Calculated properties

- vertical In2Se3-tet/PbI2 heterostructure of monolayers: HSE06 with r2SCAN's spin-orbit shift calculated band gap E_g of the bottom layer 2.54 eV, calculated band gap E_g of the top layer 1.50 eV
- MoTeSe on ZrS2: HSE06 with r2SCAN's spin-orbit shift calculated band gap E_g of the bottom layer 1.981 eV, calculated band gap E_g of the top layer 1.592 eV
- CF on GaS: HSE06 with r2SCAN's spin-orbit shift calculated band gap E_g of the bottom layer 3.30 eV, calculated band gap E_g of the top layer 4.91 eV
- vertical InSe/WS2 heterostructure of monolayers: HSE06 with r2SCAN's spin-orbit shift calculated band gap E_g of the bottom layer 2.04 eV, calculated band gap E_g of the top layer 2.39 eV
- vertical WTeSe/MoTeS heterostructure of monolayers: HSE06 with r2SCAN's spin-orbit shift calculated band gap E_g of the bottom layer 1.49 eV, calculated band gap E_g of the top layer 1.49 eV
- vertical arsenene/InSe heterostructure of monolayers: HSE06 with r2SCAN's spin-orbit shift calculated band gap E_g of the bottom layer 2.388 eV, calculated band gap E_g of the top layer 2.117 eV
- vertical HfS2/PbFI heterostructure of monolayers: HSE06 with r2SCAN's spin-orbit shift calculated band gap E_g of the bottom layer 2.774 eV, calculated band gap E_g of the top layer 2.007 eV
- vertical SnS/WSTe heterostructure of monolayers: HSE06 with r2SCAN's spin-orbit shift calculated band gap E_g of the bottom layer 1.65 eV, calculated band gap E_g of the top layer 2.13 eV
- vertical MoS2/CdI2 heterostructure of monolayers: HSE06 with r2SCAN's spin-orbit shift calculated band gap E_g of the bottom layer 3.12 eV, calculated band gap E_g of the top layer 2.07 eV
- vertical HfS2/Mo0.75W0.25S2 heterostructure of monolayers: HSE06 with r2SCAN's spin-orbit shift calculated band gap E_g of the bottom layer 2.06 eV, calculated band gap E_g of the top layer 2.01 eV
- vertical MoO3/MgAl2S4 heterostructure of monolayers: HSE06 with r2SCAN's spin-orbit shift (remark: unreliable, as it has next to no gap) calculated band gap E_g of the bottom layer 3.018 eV, calculated band gap E_g of the top layer 3.037 eV
- vertical Mo0.25W0.75S2/HfSSe heterostructure of monolayers: HSE06 with r2SCAN's spin-orbit shift calculated band gap E_g of the bottom layer 1.411 eV, calculated band gap E_g of the top layer 2.048 eV
- vertical WSTe/SnSe2 heterostructure of monolayers: HSE06 with r2SCAN's spin-orbit shift (remark: unreliable, as it has next to no gap) calculated band gap E_g of the bottom layer 1.452 eV, calculated band gap E_g of the top layer 1.649 eV